Compound & Space group & Method & Result \\
\hline
CsBiCuF6 & P1 & DFT (r2SCAN) & electron mass (at 10° from [110]) 6.8 m_e; electron mass (at 10° from [1−10]) 17 m_e \\
VSi2O6 & Pbca, #61 & r²SCAN+U & electron mass (along c) 7.9 m_e; electron mass (along a) 13 m_e \\
Zn2MnN3 & Cmc21, #36 & DFT (r2SCAN) & electron mass (along c) 1.1 m_e; electron mass (along a) 3.0 m_e; electron mass (along b) 8.9 m_e \\
Pb15TiO17 & Pmm2 & r²SCAN+rVV10 & electron mass (along a) 0.33 m_e; electron mass (along c) 0.43 m_e; electron mass (along b) 8.5 m_e \\
AgCoSe2 & R3m & DFT (r2SCAN) & electron mass (in the ab plane) 0.35 m_e; electron mass (along c) 0.33 m_e \\
C12H8P8 & P-1, #2 & r²SCAN+rVV10 & electron mass (at 4° from c) 0.69 m_e; electron mass (at 5° from the normal to the bc plane) 2.0 m_e; electron mass (at 4° from b) 13 m_e \\
C4H8N2O6U & C2/c & r²SCAN+rVV10 & electron mass (along c) 12 m_e \\
C20H34N4O8 & P-1, #2 & r²SCAN+rVV10 & electron mass (along a) 2.9 m_e; electron mass (at 10° from the normal to the ac plane) 22 m_e \\
Cs2InTiBr6 & C2/m, #12 & r²SCAN+U+rVV10 & electron mass (along b) 2.2 m_e \\
VPO4·2H2O & P21/c, #14 & r²SCAN+U & electron mass (at 5° from c) 6.2 m_e; electron mass (along b) 7.1 m_e; electron mass (at 5° from the normal to the bc plane) 17 m_e \\
ScHBr2 & P63/mmc, #194 & r²SCAN+rVV10 & electron mass (in the ab plane) 2.5 m_e; electron mass (along c) 1.1 m_e \\
CdVO3Cl & Pnma, #62 & DFT (r2SCAN) & electron mass (along b) 4.0 m_e; electron mass (along c) 10 m_e \\
Ag2ScAlTe4 & I-4, #82 & r²SCAN+rVV10 & electron mass (in the ab plane) 1.2 m_e; electron mass (along c) 0.58 m_e \\
CsKTcI6 & P312, #149 & r²SCAN+rVV10 & electron mass (in the ab plane) 13 m_e; electron mass (along c) 21 m_e \\
NH4VO2(HPO4) & Pca21, #29 & r²SCAN+rVV10 & electron mass (along a) 1.9 m_e \\
Zn2PdF8 & C2/m, #12 & DFT (r2SCAN) & electron mass (normal to the bc plane) 2.0 m_e; electron mass (along b) 4.0 m_e; electron mass (along c) 40 m_e \\
Ca3C3Se & P3m1, #156 & DFT (r2SCAN) & electron mass (in the ab plane) 1.4 m_e; electron mass (along c) 1.4 m_e \\
LaSmCr2O8 & I-4m2, #119 & r²SCAN+U & electron mass (in the ab plane) 36 m_e; electron mass (along c) 1.5 m_e \\
Sr3NiOs2O9 & P-3m1, #164 & r²SCAN+U & electron mass (in the ab plane) 7.0 m_e \\
KSnVSe4 & Pm, #6 & r²SCAN+rVV10 & electron mass (along b) 0.41 m_e; electron mass (along c) 6.9 m_e \\
ScVSbO6 & C2/c, #15 & r²SCAN+U & electron mass (at 5° from the normal to the bc plane) 1.5 m_e; electron mass (at 5° from c) 8.5 m_e; electron mass (along b) 14 m_e \\
Rb2RhCl2F4 & I4/mmm & DFT (r2SCAN) & electron mass (in the ab plane) 27 m_e \\
TlNbOI4 & C2 & r²SCAN+rVV10 & electron mass (along c) 0.30 m_e; electron mass (along b) 1.4 m_e \\
C12H12N4 & C2/c, #15 & r²SCAN+rVV10 & electron mass (along b) 1.4 m_e; electron mass (along c) 2.3 m_e \\